## sodium molybdate (Na2MoO4) (space group Fd-3m, no. 227)
DFT-r2SCAN results
volume of the unit cell (56 atoms): 751.0 Å³
volume per atom: 13.41 Å³

## CuBGe4N4 (space group P-43m)
DFT-r2SCAN results
remark: doubtful: two programs disagree under PBEsol
cell volume (Z = 1): 264.9 Å³

## Mg5La (space group P4/mmm, no. 123)
DFT-PBEsol results
conventional cell volume (6 atoms): 148.2 Å³

## NiPtO3 (space group R3c, no. 161)
DFT-HSE06 results
unit cell volume (hexagonal axes, 30 atoms): 308.7 Å³

## La2Ni2SiAs (space group P-6m2)
SevenNet-l3i5 (machine-learned potential) results
unit-cell volume (Z = 1): 124.2 Å³
volume per atom: 20.71 Å³

## Ta2V2C3 (space group R3m)
optPBE-vdW results
unit cell volume (hexagonal axes, 21 atoms): 237.8 Å³

## Hf2VSe6 (space group C2/m, no. 12)
PBE+D3(BJ) results
unit cell volume (18 atoms): 404.7 Å³
volume per atom: 22.48 Å³

## MoSiC2 (space group P3m1, no. 156)
PET-MAD-S 1.6 (machine-learned potential) results
unit cell volume: 91.78 Å³
number of formula units Z: 2

## gallium(II) telluride (GaTe) (space group R3m, no. 160)
r²SCAN+D3 results
cell volume (hexagonal axes): 364.9 Å³
number of formula units Z: 6

## BaNiGa2 (space group Cmcm)
PET-OMat-S (machine-learned potential) results
unit cell volume: 360.1 Å³
number of formula units Z: 4

## Ru2PdNi3GeSi2 (space group Ama2)
DFT-r2SCAN results
volume of the unit cell (36 atoms): 445.2 Å³

## GeTeS (space group P21/c, no. 14)
r²SCAN+rVV10 results
unit cell volume: 1415 Å³
number of atoms in the cell: 48